Computed values

With r²SCAN, we obtain for Sr7In3N2 [Cmmm] a relative change in magnetic moment per unit volumetric strain, (dM/M)/(dV/V) of 0.08 and a B of 37.0 GPa. With r²SCAN, we obtain for Lu4 Se3 Si1 [I4/mmm, tetragonal] a calculated VBM–CBM gap of 0.00 eV. With r2SCAN+rVV10, we obtain for Cu2ZnGeSe4(001) on a LaSF(101) substrate, lattice match 2 a W_sep of 0.747 J/m², a closest atomic contact across the interface of 2.27 Å and an interface dipole potential of 0.0164 eV. Calculations on Au1 In2 Pd1 Sr1 [P4/nmm, tetragonal] with r²SCAN yield a bare plasma frequency ωpl of 4.81 eV, a √⟨v_F²⟩ of 6.91 ×10⁵ m/s, a ρ0 × λ of 15.9 ×10⁻¹⁶ Ω m², a minimum unscreened plasma frequency of 3.49 eV, a maximum plasma energy ħω_p of 5.35 eV and a resistivity × MFP along the best axis of 12.7 ×10⁻¹⁶ Ω m². Calculations on n-type carriers in Ag1 Ga1 Te2 [P-4m2, tetragonal] with HSE06 with spin–orbit coupling yield a maximum PF/τ at 300 K of 3.8 ×10¹⁰ W/(m K² s), a maximum PF/τ at 600 K of 13 ×10¹⁰ W/(m K² s) and a maximum PF/τ at 900 K of 28 ×10¹⁰ W/(m K² s). With r²SCAN, we obtain for NiRuCu3 [Imm2] (+2.25% shear strain between [010] and [100]) a N(E) within ~0.2 eV of EF of 0.878 states/eV per atom, an energy difference ΔE with respect to the unstrained lattice of 2.296 meV/atom and a shearing stress of 2.783 GPa. With HSE, we obtain for the Va_Se-Va_Se associate in cubic ZnSe an E_bind (positive = bound) for p-type limit, EF = Ev of -1.48 eV, an E_bind (positive = bound) for EF = Ev + Eg/2 of 0.06 eV, an E_bind (positive = bound) for n-type limit, EF = Ec of 0.45 eV and an E_bind (positive = bound) for neutral defects of 0.45 eV. Calculations on vacancy-mediated fluorine diffusion on the oxygen sublattice in bixbyite Y2O3 (3+ charge state) with r²SCAN (remark: The guest and the vacancy have formal charges of one sign, so they may repel, and be kept together only by the definition; this method missed its lab check) yield a three-dimensional diffusion barrier of 1.11 eV. With revTPSS, we obtain for Co1 Ni2 Sc4 [I4/mmm, tetragonal] (remark: the magnetic order is undecided) a maximum magnetic moment on an individual atom of 0.63 Bohr magnetons, a volume magnetization μ0M of 0.03 T, an abs(P(EF)) of 4 % and a FM stabilisation energy against the most favourable competing order of 0.0 meV per magnetic atom. With r2SCAN+rVV10, we obtain for In(001) on a PtS2(0001) substrate a closest atomic contact across the interface of 2.82 Å and an interface dipole potential of -1.09 eV. Calculations on Tl(0001) on MoN(10−11) with r2SCAN+rVV10 yield a W_sep of 1.73 J/m², a work of adhesion Wad (at most 2γ_metal) of 0.94 J/m², a contact angle of 0 degrees and an interfacial distance of 2.25 Å. With r2SCAN+rVV10, we obtain for Br1 Cl4 Na1 Pa1 [C2/m, monoclinic] a principal EFG component Vzz at the Na site of 0.54 ×10²¹ V/m², a Na-site field-gradient asymmetry parameter of 0.08, a Na quadrupolar coupling magnitude of 1.37 MHz, a highest zero-field quadrupole resonance frequency of the Na nuclei of 0.684 MHz, a principal EFG component Vzz at the Br site of -12.7 ×10²¹ V/m² and a Br-site field-gradient asymmetry parameter of 0.41.